Calculated properties

## K₂AgSb₃O₉ (space group Pn3̄), Va_Sb
r2SCAN with HSE06 band edges results
relaxation energy (electron capture at charge +1): 0.51 eV
mean phonon energy (electron capture at charge +1): 63 meV
lower bound on the Huang Rhys factor (electron capture at charge +1): 8.0

## C (space group Fd-3m), Li on C's site
HSE06 results
relaxation energy (electron capture at charge 0): 0.34 eV
mean phonon energy (electron capture at charge 0): 75 meV
lower bound on the Huang Rhys factor (electron capture at charge 0): 4.6
classical barrier to nonradiative capture (electron capture at charge 0): 4.91 eV
emission peak if radiative (electron capture at charge 0): 2.60 eV